First-principles data

crystal & symmetry & system & method & remark & result \\
\hline
ZnS (zinc sulphide) & F-43m & interstitial O (O$_{i}$) diffusion, zinc-blende, doubly negative & HSE06 & - & migration barrier (in all three dimensions) 1.74 eV \\
GeO$_{2}$ (germania) & P4$_{2}$/mnm & vacancy-assisted diffusion of substitutional Ti on Ge sites, rutile, net charge -4 & r2SCAN & - & migration barrier (along [0 0 1]) 3.51 eV; top of the highest hop in which the guest moves 3.51 eV; upper bound on the migration barrier (in all three dimensions) 3.58 eV \\
SiC (silicon carbide) & - & interstitial Pt (Pt$_{i}$) diffusion, 4H, doubly positive & RPA+ on r2SCAN's orbitals & this method missed its lab check & migration barrier (within the (0 0 1) plane) 1.84 eV \\
ZrO$_{2}$ (zirconium dioxide) & - & interstitial Mo (Mo$_{i}$) diffusion, monoclinic, doubly positive, unpaired electrons: 2 & RPA+ on r2SCAN's orbitals & In HSE06 the form with 0 unpaired electrons is 0.13 eV lower, and its own barrier is 3.35 eV; this method missed its lab check & migration barrier (along [1 0 1]) 2.73 eV \\
Si & - & Sn migration by the interstitial mechanism, diamond-cubic, charge 0 & r2SCAN & In r2SCAN a form with the displaced host atom further from the guest, or the host further rearranged, lies up to 0.1 eV below the lowest compact form & migration barrier (in all three dimensions) 0.73 eV \\
TiO$_{2}$ (titanium dioxide) & P4$_{2}$/mnm & vacancy-assisted diffusion of substitutional Sc on Ti sites, rutile, net charge -5 & HSE06 & The guest and the vacancy have formal charges of one sign, so they may repel, and be kept together only by the definition & migration barrier (in all three dimensions) 1.95 eV; top of the highest hop in which the guest moves 1.95 eV \\
LiTaO3 & R3c & Na migration by the interstitial mechanism, rhombohedral, charge +1 & HSE06 & - & migration barrier (in all three dimensions) 2.28 eV \\
ZnSe (zinc selenide) & - & interstitial Ni (Ni$_{i}$) diffusion, net charge 0 & RPA+ on HSE06's orbitals & this method missed its lab check & migration barrier (in all three dimensions) 0.53 eV \\
ordered In$_{0.5}$Ga$_{0.5}$As & - & interstitial Ni (Ni$_{i}$) diffusion, ordered zinc-blende, net charge 0 & RPA+ on r2SCAN's orbitals & - & migration barrier (in all three dimensions) 0.53 eV \\
Y$_{2}$O$_{3}$ (yttria) & Ia-3 & vacancy-assisted diffusion of substitutional C on O sites, bixbyite, doubly negative & HSE06 & At the highest saddle the closed shell isn't the lowest electronic state & migration barrier (in all three dimensions) 2.51 eV; top of the highest hop in which the guest moves 2.38 eV \\